HSE predicts that LiNbO3-type zinc metatitanate [R3c] has a unit-cell volume (hexagonal axes, 30 atoms) of 306.9 Å³.
r²SCAN predicts that Al3AsSb2 [P6_3mc] has a volume of the unit cell of 326.4 Å³, a number of atoms in the cell of 12 and a volume per atom of 27.20 Å³.
TM predicts that RuPt [Pm-3m] has a unit-cell volume of 29.25 Å³ and a number of formula units Z of 1.
PET-OMAD-S (machine-learned potential) predicts that Hg2SSe [P-4m2] has a volume of the unit cell of 108.1 Å³ and a number of formula units Z of 1.
HSE predicts that ordered Ni2Zr0.125Ti0.875O4 [P-43m] has a cell volume (56 atoms) of 585.2 Å³.
SevenNet-0 (machine-learned potential) gives ScZnAg2 [P4mm] a unit cell volume of 73.16 Å³ and a number of atoms in the cell of 4.
SevenNet-l3i5 (machine-learned potential) gives rutile tin dioxide a conventional cell volume of 75.66 Å³ and a number of formula units Z of 2.
GGA-PBEsol predicts that BaMgAu2Al2 [P-3m1] has a volume of the unit cell (6 atoms) of 135.8 Å³ and a volume per atom of 22.64 Å³.